formula	symmetry	functional	main component V_zz of the EFG tensor at Sr [×10²¹ V/m²]	EFG asymmetry (Sr)	Sr quadrupolar coupling constant C_Q (absolute value) [MHz]	highest ν_NQR(Sr) [MHz]	main component V_zz of the EFG tensor at In [×10²¹ V/m²]	EFG asymmetry (In)
SrCa4InAl5	P-6m2	r²SCAN	-2.96	0.00	21.8	3.64	5.44	0.00